DFT results

With revTPSS, we obtain for HfPdAgAl in F$\bar{4}$3m, #216 a density of states within about 0.4 eV of the Fermi level of 0.413 states/eV per atom.
Calculations on Sc$_3$IrPt$_2$ in C2/m, #12 with r2SCAN meta-GGA (remark: doubtful: the cells may differ in a second way, such as a distortion that only some of them made, so their differences needn't come from the stated change) yield a density of states within about 0.4 eV of the Fermi level of 0.522 states/eV per atom.
With BEEF-vdW, we obtain for anti-CdI2-type Ti2O in P-3m1 a density of states within about 0.4 eV of the Fermi level of 0.423 states/eV per atom.
With r2SCAN meta-GGA, we obtain for Al substituting for Ga in V5Ga2Si in I4/mcm (12.5% Al) a density of states within about 0.4 eV of the Fermi level of 0.556 states/eV per atom.
With r2SCAN meta-GGA, we obtain for a neutral nickel vacancy defect (next to 2 Ni, 2 Pd and 6 Si) in PdNi$_7$Ge$_2$Si$_6$ in Pm, #6 (32-atom cell) a density of states within about 0.4 eV of the Fermi level of 0.293 states/eV per atom.
With GGA-PBEsol, we obtain for FeCo$_2$Pt$_5$ in Imma, #74 a density of states within about 0.4 eV of the Fermi level of 1.084 states/eV per atom, a spin polarisation near the Fermi level of -41.66 %, a largest spin moment on one atom of 3.072 μB and an energy relative to the Cmmm order of -12.88 meV/atom.
With GGA-PBEsol, we obtain for W$_3$Ta$_8$Mo in Immm, #71 a density of states within about 0.4 eV of the Fermi level of 0.941 states/eV per atom, a shear modulus (Hill average) of 72.98 GPa, a Young's modulus (Hill average) of 198.7 GPa, a highest zone-centre vibration of the computed cell of 215.8 cm⁻¹, an energy of mixing from WMo3 and WTa3 in the Fm-3m structure of -41.74 meV/atom and a Poisson's ratio (Hill average) of 0.361.
Calculations on a neutral iridium vacancy defect (site 1 of 3) in Hf$_4$Ir$_3$Cu in Pmm2, #25 (32-atom cell) with optB88-vdW yield a density of states within about 0.4 eV of the Fermi level of 0.663 states/eV per atom.
Calculations on Mg$_7$CuO$_8$ in R$\bar{3}$m, #166 with mBEEF yield a density of states within about 0.4 eV of the Fermi level of 0.162 states/eV per atom, a spin polarisation near the Fermi level of -99.99 % and a largest spin moment on one atom of 0.655 μB.
With GGA-PBEsol, we obtain for a neutral lead antisite on the zirconium site (8-fold site) in Zr$_5$Pb$_3$Sb in P6$_3$/mcm, #193 (36-atom cell) a density of states within about 0.4 eV of the Fermi level of 0.571 states/eV per atom.
Calculations on Ca5Pt2Sn in I4/mcm (on the lattice of Sr5Pt2Sn) with WC yield a density of states within about 0.4 eV of the Fermi level of 0.493 states/eV per atom.
Calculations on a substitutional lanthanum impurity at the strontium site in orthorhombic SrCuO$_2$ (1 in 8) with N12 yield a density of states within about 0.4 eV of the Fermi level of 0.234 states/eV per atom.
Calculations on a neutral platinum antisite on the rhodium site in RhPt$_2$B in Pmmn, #59 (32-atom cell) with HSE06 hybrid DFT yield a density of states within about 0.4 eV of the Fermi level of 0.461 states/eV per atom.
With LDA (VWN), we obtain for Cm$_3$CdO$_4$ in R$\bar{3}$m, #166 (remark: doubtful) a density of states within about 0.4 eV of the Fermi level of 0.646 states/eV per atom.
With r2SCAN meta-GGA, we obtain for a substitutional iron impurity at the cobalt site (site 2 of 3) in Co$_3$NiSi$_2$ in Pmn2$_1$, #31 (1 in 12) a density of states within about 0.4 eV of the Fermi level of 0.481 states/eV per atom, a spin polarisation near the Fermi level of -23.82 %, a net spin moment of the cell of 11.59 μB and a largest spin moment on one atom of 2.428 μB.
With GGA-PBEsol, we obtain for Ru4SiGe in Pmc21 (1 + 1 superlattice) a density of states within about 0.4 eV of the Fermi level of 0.836 states/eV per atom, a shear modulus (Hill average) of 107.0 GPa, a Young's modulus (Hill average) of 283.9 GPa, a highest zone-centre vibration of the computed cell of 375.5 cm⁻¹, a Poisson's ratio (Hill average) of 0.327 and a longitudinal speed of sound in a polycrystal of 6.271 km/s.
With DFT-LDA, we obtain for Zr$_2$Ti$_2$IrCu in P4/mmm, #123 (1 + 1 superlattice) a density of states within about 0.4 eV of the Fermi level of 0.744 states/eV per atom.
With DFT-LDA, we obtain for a substitutional phosphorus impurity at the carbon site in tungsten semicarbide (W$_2$C) in Pbcn, #60 (1 in 8) a density of states within about 0.4 eV of the Fermi level of 0.517 states/eV per atom.
With GGA-PBEsol, we obtain for a neutral zinc vacancy defect in MoZn$_3$ in Pm$\bar{3}$m, #221 (32-atom cell) a density of states within about 0.4 eV of the Fermi level of 0.292 states/eV per atom.
With HSE03, we obtain for a neutral N vacancy in ZrTiN in C2/m (36-atom cell) a density of states within about 0.4 eV of the Fermi level of 0.563 states/eV per atom.
With r2SCAN+SOC, we obtain for a neutral silicon vacancy defect in Ta$_2$TiC$_2$Si in I4mm, #107 (30-atom cell) a density of states within about 0.4 eV of the Fermi level of 0.368 states/eV per atom.
With MS-PBEl, we obtain for Ti$_4$FeZn in P4/mmm, #123 a density of states within about 0.4 eV of the Fermi level of 0.740 states/eV per atom.
Calculations on CrFe$_2$Ni$_5$ in I4/mmm, #139 with WC (remark: doubtful) yield a density of states within about 0.4 eV of the Fermi level of 0.993 states/eV per atom, a spin polarisation near the Fermi level of -53.93 % and a largest spin moment on one atom of 2.542 μB.
With r2SCAN+SOC, we obtain for Sc$_5$Ir$_6$Sn in C2/m, #12 a density of states within about 0.4 eV of the Fermi level of 0.300 states/eV per atom.
Calculations on SrCa3Ru2Ga2 in Cm (+1.12% shear strain between [010] and [100]) with r2SCAN meta-GGA yield a density of states within about 0.4 eV of the Fermi level of 0.637 states/eV per atom, an energy relative to the unstrained cell of 0.226 meV/atom and a shear stress of 0.207 GPa.
Calculations on Cr$_2$Ru$_5$Rh$_5$ in Pmmm, #47 (1 + 1 superlattice) with r2SCAN meta-GGA yield a density of states within about 0.4 eV of the Fermi level of 1.104 states/eV per atom.
With r2SCAN meta-GGA, we obtain for La$_6$SnP$_2$Se$_3$ in P$\bar{1}$, #2 a density of states within about 0.4 eV of the Fermi level of 0.358 states/eV per atom.
Calculations on a substitutional indium impurity at the magnesium site in SrMgCu$_2$Ga$_2$ in C2/m, #12 (1 in 4) with r2SCAN+SOC yield a density of states within about 0.4 eV of the Fermi level of 0.358 states/eV per atom.
With HSE06+D3(BJ), we obtain for a neutral zirconium vacancy defect in Zr$_2$Pt$_3$Se$_{10}$ in P$\bar{3}$m1, #164 (45-atom cell) a density of states within about 0.4 eV of the Fermi level of 0.233 states/eV per atom.
With TM, we obtain for a substitutional lutetium impurity at the ytterbium site in YbOs$_2$ in P6$_3$/mmc, #194 (1 in 12) (remark: doubtful: the cell isn't fully relaxed) a density of states within about 0.4 eV of the Fermi level of 0.943 states/eV per atom.
With r2SCAN-L, we obtain for a neutral hydrogen interstitial in La$_2$Pd$_4$InSi$_3$ in P$\bar{4}$m2, #115 (30-atom cell) a density of states within about 0.4 eV of the Fermi level of 0.531 states/eV per atom.
Calculations on a substitutional cobalt impurity at the iridium site in Ca$_5$Ir$_3$O$_{12}$ in P$\bar{6}$2m, #189 (1 in 6) with GGA-PBEsol (remark: doubtful: the cells may be in different spin or electronic states, so their differences needn't come from the stated change) yield a density of states within about 0.4 eV of the Fermi level of 0.434 states/eV per atom.